We ran PET-OMat-S (machine-learned potential) on M-type yttrium tantalate and found that its cell volume (Z = 4) is 301.3 Å³ and its volume per atom is 12.55 Å³. When Ag₂Zn₂In₂Se₅S (space group P1) is calculated with DFT-PBEsol (remark: doubtful: it relaxed to a cell whose proportions differ from the given one's by over 8%), the unit cell volume (12 atoms) is 299.3 Å³. When cubic ReO3 (space group Pm-3m) is calculated with DFT-r2SCAN, the conventional cell volume (4 atoms) is 52.60 Å³. We ran SCAN0 on the zinc tantalum nitride ZnTa₂N₄ (space group Fd3̄m) and found that its cell volume V is 655.9 Å³ and its number of formula units Z is 8. We ran DFT-r2SCAN on intermetallic SrPd₂Sn₂ (space group I4/mmm) and found that its cell volume V (Z = 2) is 239.1 Å³. When Sc₆TeO₁₂ (space group R3̄) is calculated with DFT-r2SCAN, the unit-cell volume (hexagonal axes, Z = 3) is 647.5 Å³. When Ti₄ZnGeC₂ (space group P6̄m2) is calculated with DFT-r2SCAN, the cell volume (Z = 1) is 108.0 Å³. We ran DFT-PBE on In2SbBi (space group R3m) and found that its conventional cell volume (hexagonal axes, Z = 3) is 460.3 Å³. When SrMn(CO₃)₂ (space group P3̄1c) is calculated with r2SCAN+U, the cell volume V (20 atoms) is 243.8 Å³. When vanadium tetrabromide (space group P4̄3m) is calculated with r2SCAN+U, the unit-cell volume is 191.5 Å³ and the number of formula units Z is 1. We ran PBE+U on the sodium vanadium oxide Na₄V₂O₇ (space group C2/m) and found that its cell volume V (Z = 2) is 388.7 Å³. When Li2PbS2Se (space group Cmc21) is calculated with DFT-PBEsol, the volume of the conventional unit cell is 569.0 Å³ and the number of formula units Z is 4.